RbTiF4 (space group P4/mbm) was studied in r²SCAN+U, where its electron density-of-states effective mass equals 27 m_e, its effective density of states in the conduction band at 300 K equals 3.6e+21 per cm³, its energy separation to the next conduction band of the same spin equals 0.00 eV, its effective mass (holes) equals 23 m_e, its hole density-of-states effective mass equals 31 m_e and its effective density of states for holes at T = 300 K equals 4.4e+21 per cm³. Within r²SCAN+rVV10, K2SnP2 (space group Ibam) is found to have an electron density-of-states effective mass of 1.8 m_e, an effective density of states in the conduction band at 300 K of 6e+19 per cm³, a ΔE to next CB of 0.31 eV, an effective mass (holes) of 1.8 m_e, a hole density-of-states effective mass of 2.9 m_e and an effective density of states for holes at T = 300 K of 1.2e+20 per cm³. Within r2SCAN, SrGa2S4 (space group Cccm) is found to have an electron density-of-states effective mass of 0.49 m_e, an effective density of states in the conduction band at 300 K of 8.5e+18 per cm³, a ΔE to next CB of 0.83 eV, an effective mass (holes) of 0.99 m_e, a hole density-of-states effective mass of 2.7 m_e and an effective density of states for holes at T = 300 K of 1.1e+20 per cm³. Within r²SCAN+rVV10, C12H18N4NiO3 (space group P-1) is found to have an electron density-of-states effective mass of 6.1 m_e, an effective density of states in the conduction band at 300 K of 3.8e+20 per cm³, a ΔE to next CB of 0.15 eV, a hole density-of-states effective mass of 23 m_e, an effective density of states for holes at T = 300 K of 2.7e+21 per cm³ and a ΔE(VB1–VB2) of 0.01 eV. Na3Sr3Sb2As (space group P-62m) was studied in r²SCAN+rVV10, where its electron density-of-states effective mass equals 0.52 m_e, its effective density of states in the conduction band at 300 K equals 9.3e+18 per cm³, its ΔE to next CB equals 0.02 eV, its effective mass (holes) equals 0.39 m_e, its hole density-of-states effective mass equals 0.68 m_e and its effective density of states for holes at T = 300 K equals 1.4e+19 per cm³. RbSnAs (space group P63mc) was studied in r²SCAN+rVV10, where its electron density-of-states effective mass equals 0.12 m_e, its effective density of states in the conduction band at 300 K equals 1.1e+18 per cm³, its ΔE to next CB equals 0.56 eV, its effective mass (holes) equals 0.37 m_e, its hole density-of-states effective mass equals 1.1 m_e and its effective density of states for holes at T = 300 K equals 2.9e+19 per cm³. Within r²SCAN+rVV10, EuYAgTe3 (space group Cmcm) is found to have an electron density-of-states effective mass of 0.77 m_e, an effective density of states in the conduction band at 300 K of 1.7e+19 per cm³, an energy separation to the next conduction band of the same spin of 0.11 eV, an absolute energy difference between the majority- and minority-spin conduction band edges of 0.06 eV, an effective mass (holes) of 34 m_e and a hole density-of-states effective mass of 14 m_e. Within r²SCAN+rVV10, LaHCl2 (space group P63/mmc) is found to have an electron density-of-states effective mass of 5.1 m_e, an effective density of states in the conduction band at 300 K of 2.9e+20 per cm³, a ΔE to next CB of 0.00 eV, an effective mass (holes) of 4.7 m_e, a hole density-of-states effective mass of 12 m_e and an effective density of states for holes at T = 300 K of 1.1e+21 per cm³. Within r²SCAN+rVV10, Tl2SrHgBr6 (space group R3) is found to have an electron density-of-states effective mass of 2.1 m_e, an effective density of states in the conduction band at 300 K of 7.7e+19 per cm³, a ΔE to next CB of 1.68 eV, an effective mass (holes) of 3.7 m_e, a hole density-of-states effective mass of 6.4 m_e and an effective density of states for holes at T = 300 K of 4e+20 per cm³. CrVO4 (space group C2/m) was studied in r²SCAN+U, where its electron density-of-states effective mass equals 4.9 m_e, its effective density of states in the conduction band at 300 K equals 2.8e+20 per cm³, its energy separation to the next conduction band of the same spin equals 0.17 eV, its absolute energy difference between the majority- and minority-spin conduction band edges equals 0.16 eV, its effective mass (holes) equals 1.2 m_e and its hole density-of-states effective mass equals 1.3 m_e.